Calculated properties

At the PET-OMat-S (machine-learned potential) level, Cd$_3$Mg$_2$S$_3$Se$_2$ [R3m] shows a volume of the conventional unit cell (hexagonal axes) of 792.2 Å³, a number of formula units Z of 3 and a volume per atom of 26.41 Å³.

At the PBEsol level, Fe$_2$PtPd$_3$Ni$_2$ [Amm2] shows a volume of the conventional unit cell (16 atoms) of 208.2 Å³.

At the r2SCAN+SOC level, AuGeAs$_2$ [C2/m] shows a volume of the conventional unit cell of 160.8 Å³ and a number of atoms in the cell of 8.

At the SevenNet-0 (machine-learned potential) level, Au2AgIn [C2/m] shows a volume of the conventional unit cell of 152.2 Å³ and a number of atoms in the cell of 8.

At the PBEsol level, TbNi4Cu [Cmmm] shows a volume of the conventional unit cell of 158.9 Å³ and a number of atoms in the cell of 12.

According to r²SCAN, Sr$_2$NiPdP$_2$ [P-6m2] has a volume of the conventional unit cell of 126.2 Å³ and a number of formula units Z of 1.

At the PBE level, GeC$_3$ [P-4m2] shows a volume of the conventional unit cell (Z = 1) of 35.01 Å³.

At the r2SCAN+rVV10 level, Rb(NH$_3$)$_2$S [C2/c] shows a volume of the conventional unit cell of 484.0 Å³, a number of formula units Z of 4 and a volume per atom of 12.10 Å³.

According to r²SCAN, cubic GeSe has a volume of the conventional unit cell of 177.3 Å³ and a number of atoms in the cell of 8.

According to SCAN, CsCl-type PdCa [Pm-3m] has a volume of the conventional unit cell (Z = 1) of 42.64 Å³.

According to PBE, InCuO [Cmme] has a volume of the conventional unit cell of 225.2 Å³ and a number of atoms in the cell of 12.

At the r²SCAN level, B2 FeRh [Pm-3m] shows a volume of the conventional unit cell of 26.80 Å³ and a number of atoms in the cell of 2.

At the PBEsol level, CsKO$_8$BrCl [R3m] shows a volume of the conventional unit cell (hexagonal axes) of 643.1 Å³ and a number of formula units Z of 3.

According to r²SCAN, ZrRuTe [P4/nmm] has a volume of the conventional unit cell (Z = 2) of 140.8 Å³.

According to r²SCAN, Ti5Pd [P4/mmm] has a volume of the conventional unit cell of 100.2 Å³, a number of atoms in the cell of 6 and a volume per atom of 16.70 Å³.

At the HSE06 level, HgPbS$_2$ [Cm] shows a volume of the conventional unit cell (Z = 4) of 475.0 Å³.

According to PBEsol, Ca$_3$Cu$_4$Si$_2$ [C2/m] has a volume of the conventional unit cell (Z = 2) of 341.2 Å³.

At the PET-OMAD-S (machine-learned potential) level, Na$_4$Zn [I4/mmm] shows a volume of the conventional unit cell (Z = 2) of 303.4 Å³.

According to PBEsol, CoPd2Ni [Pmm2] has a volume of the conventional unit cell (Z = 1) of 50.72 Å³.

According to r2SCAN+rVV10, IrSeF [R3m] has a volume of the conventional unit cell (hexagonal axes, Z = 3) of 153.7 Å³ and a volume per atom of 17.07 Å³.

At the PBE level, Hg$_2$ZnS$_3$ [Imm2] shows a volume of the conventional unit cell of 292.7 Å³ and a number of atoms in the cell of 12.

At the r2SCAN+SOC level, Hf$_2$Ta$_2$C$_3$ [C2/m] shows a volume of the conventional unit cell of 185.5 Å³ and a number of atoms in the cell of 14.

According to PBEsol, Al$_2$S$_3$ [Cc] has a volume of the conventional unit cell (20 atoms) of 424.6 Å³.

At the r2SCAN+U level, Li6CuB4O10 [P-1] shows a volume of the conventional unit cell of 198.2 Å³, a number of formula units Z of 1 and a volume per atom of 9.440 Å³.

At the PBEsol level, MgZrCu [P4/nmm] shows a volume of the conventional unit cell of 109.5 Å³ and a number of formula units Z of 2.

At the GFN1-xTB (tight binding) level, NbWS$_4$ [P-6m2] shows a volume of the conventional unit cell (6 atoms) of 100.7 Å³ and a volume per atom of 16.78 Å³.

According to r²SCAN, TlGeI$_3$ [R-3] has a volume of the conventional unit cell (hexagonal axes) of 1335 Å³, a number of formula units Z of 6 and a volume per atom of 44.51 Å³.

At the r2SCAN+rVV10 level, CdI [P-3m1] shows a volume of the conventional unit cell of 148.2 Å³ and a number of atoms in the cell of 4.

According to r²SCAN, CsVOBr$_3$Cl [P1] has a volume of the conventional unit cell (Z = 1) of 218.9 Å³.

According to rMS-RPBEl, NiAu$_3$ [I4/mmm] has a volume of the conventional unit cell of 124.0 Å³, a number of formula units Z of 2 and a volume per atom of 15.50 Å³.

According to r²SCAN, Cr3NiP4 [Pm] has a volume of the conventional unit cell of 101.3 Å³ and a number of atoms in the cell of 8.

At the r²SCAN level, HfRhZn$_2$ [Pmmn] shows a volume of the conventional unit cell (8 atoms) of 123.0 Å³.